At the r2SCAN+U+rVV10 level, triclinic KHgFe2I8 (space group P-1, no. 2) shows an energy above hull of 103 meV/atom, a states at Fermi level of 0.34 per eV per atom, an unenhanced Sommerfeld coefficient of 9.7 mJ/(mol K²), a density of 4.87 g/cm³ and a formation energy with spin-orbit coupling of -0.473 eV/atom.

According to r2SCAN, ZrRhPdIn (space group F-43m) has an energy above hull of 40 meV/atom, a cohesive energy of 5.17 eV/atom, a states at Fermi level of 0.65 per eV per atom, an unenhanced Sommerfeld coefficient of 6.16 mJ/(mol K²) and a density of 9.91 g/cm³.

According to r2SCAN, orthorhombic Hf3Rh2Si3 (space group Cmcm, no. 63) has an energy above hull of 14 meV/atom, a cohesive energy of 6.54 eV/atom, a states at Fermi level of 0.55 per eV per atom, an unenhanced Sommerfeld coefficient of 10.32 mJ/(mol K²), a density of 10.63 g/cm³ and a formation energy with spin-orbit coupling of -1.041 eV/atom.

At the r2SCAN level, tetragonal HfPt6Sn (space group P4/mmm, no. 123) shows an energy above hull of 0.0 meV/atom, a cohesive energy of 6.25 eV/atom, a states at Fermi level of 0.23 per eV per atom, an unenhanced Sommerfeld coefficient of 4.24 mJ/(mol K²), a density of 18.79 g/cm³ and a formation energy with spin-orbit coupling of -0.748 eV/atom.

According to r2SCAN, orthorhombic Ti3PdZn4 (space group Pmmn, no. 59) has an energy above hull of 97 meV/atom, a cohesive energy of 3.28 eV/atom, a states at Fermi level of 0.50 per eV per atom, an unenhanced Sommerfeld coefficient of 9.44 mJ/(mol K²) and a density of 7.07 g/cm³.

According to r2SCAN+rVV10, monoclinic Tl2InPaTe4 (space group P2/m, no. 10) has an energy above hull of 49 meV/atom, a cohesive energy of 3.64 eV/atom, a states at Fermi level of 0.35 per eV per atom, an unenhanced Sommerfeld coefficient of 6.48 mJ/(mol K²), a density of 7.67 g/cm³ and a formation energy with spin-orbit coupling of -0.584 eV/atom.

At the r2SCAN level, Cu3Au-type MnZn3 shows an energy above hull of 0.0 meV/atom, a cohesive energy of 2.01 eV/atom, a states at Fermi level of 0.37 per eV per atom, an unenhanced Sommerfeld coefficient of 3.48 mJ/(mol K²) and a density of 7.54 g/cm³.

At the r2SCAN level, cubic LiY2Os (space group Fm-3m, no. 225) shows an energy above hull of 0.0 meV/atom, a cohesive energy of 4.68 eV/atom, a states at Fermi level of 0.65 per eV per atom, an unenhanced Sommerfeld coefficient of 6.12 mJ/(mol K²), a density of 7.47 g/cm³ and a formation energy with spin-orbit coupling of -0.188 eV/atom.

According to r2SCAN+rVV10, tetragonal SrMgBi2 (space group P4/nmm, no. 129) has an energy above hull of 11 meV/atom, a cohesive energy of 2.95 eV/atom, a states at Fermi level of 0.23 per eV per atom, an unenhanced Sommerfeld coefficient of 2.16 mJ/(mol K²), a density of 6.96 g/cm³ and a formation energy with spin-orbit coupling of -0.717 eV/atom.

At the r2SCAN+U+rVV10 level, rhombohedral V3Br8 (space group R-3m, no. 166) shows an energy above hull of 13 meV/atom, a states at Fermi level of 0.58 per eV per atom, an unenhanced Sommerfeld coefficient of 15.0 mJ/(mol K²) and a density of 4.48 g/cm³.

According to r2SCAN, Mg7In3 (space group C2/m) has an energy above hull of 9 meV/atom, a cohesive energy of 2.03 eV/atom, a states at Fermi level of 0.38 per eV per atom, an unenhanced Sommerfeld coefficient of 9.0 mJ/(mol K²) and a density of 3.82 g/cm³.

At the r2SCAN+rVV10 level, VWTe4 (space group Cm) shows an energy above hull of 96 meV/atom, a cohesive energy of 4.13 eV/atom, a states at Fermi level of 0.30 per eV per atom, an unenhanced Sommerfeld coefficient of 4.20 mJ/(mol K²), a density of 8.25 g/cm³ and a formation energy with spin-orbit coupling of -0.224 eV/atom.

According to r2SCAN, tetragonal Y2Pd3ZnSi4 (space group P-4m2, no. 115) has an energy above hull of 50 meV/atom, a cohesive energy of 4.90 eV/atom, a states at Fermi level of 0.28 per eV per atom, an unenhanced Sommerfeld coefficient of 6.7 mJ/(mol K²) and a density of 6.57 g/cm³.

According to r2SCAN, tetragonal Nb2Ru5CuB2 (space group P4/mbm, no. 127) has an energy above hull of 26 meV/atom, a cohesive energy of 6.43 eV/atom, a states at Fermi level of 0.66 per eV per atom, an unenhanced Sommerfeld coefficient of 15.5 mJ/(mol K²) and a density of 10.21 g/cm³.

According to r2SCAN, cubic As (arsenic) (space group Pm-3m, no. 221) has an energy above hull of 166 meV/atom, a cohesive energy of 2.71 eV/atom, a states at Fermi level of 0.39 per eV per atom, an unenhanced Sommerfeld coefficient of 0.93 mJ/(mol K²) and a density of 6.28 g/cm³. Experimentally, As (R-3m) has a cohesive energy of 302.5 kJ/mol and a Sommerfeld coefficient of 0.19 mJ/(mol K²) (crystalline). Experimentally, As (grey, R-3m) has a density of 5.73 g/cm³ (293 K).

According to r2SCAN, CaLaPd8B2 (space group P6/mmm) has an energy above hull of 0.0 meV/atom, a cohesive energy of 4.92 eV/atom, a states at Fermi level of 0.22 per eV per atom, an unenhanced Sommerfeld coefficient of 6.1 mJ/(mol K²) and a density of 8.99 g/cm³.

At the r2SCAN level, tetragonal Hf4AlSn (space group I422, no. 97) shows an energy above hull of 29 meV/atom, a cohesive energy of 5.74 eV/atom, a states at Fermi level of 0.55 per eV per atom, an unenhanced Sommerfeld coefficient of 7.80 mJ/(mol K²), a density of 11.26 g/cm³ and a formation energy with spin-orbit coupling of -0.357 eV/atom.

At the r2SCAN level, monoclinic ZrV2Pd8 (space group C2/m, no. 12) shows an energy above hull of 56 meV/atom, a cohesive energy of 4.79 eV/atom, a states at Fermi level of 0.70 per eV per atom, an unenhanced Sommerfeld coefficient of 18.3 mJ/(mol K²) and a density of 10.36 g/cm³.

At the r2SCAN level, orthorhombic NbNiRuIr (space group Pmmm, no. 47) shows an energy above hull of 7 meV/atom, a cohesive energy of 6.52 eV/atom, a states at Fermi level of 0.57 per eV per atom, an unenhanced Sommerfeld coefficient of 5.36 mJ/(mol K²), a density of 13.34 g/cm³ and a formation energy with spin-orbit coupling of -0.395 eV/atom.

At the r2SCAN level, orthorhombic PuSi (plutonium monosilicide) (space group Pnma, no. 62) shows an energy above hull of 0.0 meV/atom, a cohesive energy of 4.63 eV/atom, a states at Fermi level of 0.40 per eV per atom, an unenhanced Sommerfeld coefficient of 1.88 mJ/(mol K²), a density of 10.08 g/cm³ and a formation energy with spin-orbit coupling of -0.658 eV/atom. In the lab, it shows a density of 10.15 g/cm³ (FeB type, from X-ray cell).

According to r2SCAN, orthorhombic VFe3Ga (space group Cmcm, no. 63) has an energy above hull of 29 meV/atom, a cohesive energy of 4.43 eV/atom, a states at Fermi level of 0.60 per eV per atom, an unenhanced Sommerfeld coefficient of 7.05 mJ/(mol K²) and a density of 7.72 g/cm³.

According to r2SCAN, cubic Ba4Cu3ScO9 (space group Pm-3n, no. 223) has an energy above hull of 0.0 meV/atom, a cohesive energy of 5.19 eV/atom, a states at Fermi level of 0.10 per eV per atom, an unenhanced Sommerfeld coefficient of 3.9 mJ/(mol K²) and a density of 6.17 g/cm³.

At the r2SCAN level, Mo4CrSi3 (space group I4/mcm) shows an energy above hull of 0.0 meV/atom, a cohesive energy of 5.40 eV/atom, a states at Fermi level of 0.45 per eV per atom, an unenhanced Sommerfeld coefficient of 8.56 mJ/(mol K²) and a density of 7.80 g/cm³.

At the r2SCAN level, trigonal Ba3YTi2O9 (space group P-3m1, no. 164) shows an energy above hull of 44 meV/atom, a cohesive energy of 6.30 eV/atom, a states at Fermi level of 0.33 per eV per atom, an unenhanced Sommerfeld coefficient of 11.9 mJ/(mol K²) and a density of 5.79 g/cm³.